Simulation summary

Crystal, Symmetry, Method, Unit cell volume (hexagonal axes) [Å³], Number of formula units Z
rhombohedral AlGaMg₃O₆, R3m, GGA-PBEsol, 358.8, 3